DFT results

| Crystal | Symmetry | Method | Result |
|---|---|---|---|
| RbCdCl2Br | P4/mmm | r²SCAN | volume of the conventional unit cell 149.9 Å³; number of formula units Z 1; volume per atom 29.98 Å³ |
| rhombohedral ScFeO3 | R3m | MACE-MPA-0 (machine-learned potential) | volume of the conventional unit cell (hexagonal axes, Z = 3) 193.2 Å³ |
| orthorhombic CuSe3Br | Pmna | r2SCAN+D3 | volume of the conventional unit cell 499.4 Å³; number of atoms in the cell 20 |
| Sr2Sn2Bi | Cmmm | r2SCAN+rVV10 | volume of the conventional unit cell (10 atoms) 331.2 Å³ |
| monoclinic BiPtAlSe4 | C2/m | r2SCAN+rVV10 | volume of the conventional unit cell 688.5 Å³; number of formula units Z 4 |
| CaOF | C2/m | PBEsol+D3 | volume of the conventional unit cell 152.3 Å³; number of atoms in the cell 12 |
| Na2Ta5C6 | R-3m | r²SCAN | volume of the conventional unit cell (hexagonal axes) 513.6 Å³; number of atoms in the cell 39 |
| rhombohedral Zr2B | R-3m | HSE12s | volume of the conventional unit cell (hexagonal axes, Z = 6) 305.4 Å³ |
| Au4B | R-3m | GGA-PBEsol | volume of the conventional unit cell (hexagonal axes) 480.4 Å³; number of atoms in the cell 30; volume per atom 16.01 Å³ |
| ZnSiO3 ilmenite | - | MACE-MPA-0 (machine-learned potential) | volume of the conventional unit cell (hexagonal axes) 279.9 Å³; number of atoms in the cell 30 |
| monoclinic Ba2CaPbSe4 | P2/m | DFT-LDA | volume of the conventional unit cell 240.4 Å³; number of atoms in the cell 8 |
| orthorhombic CaGe | Cmcm | DFT-LDA | volume of the conventional unit cell 185.1 Å³; number of formula units Z 4 |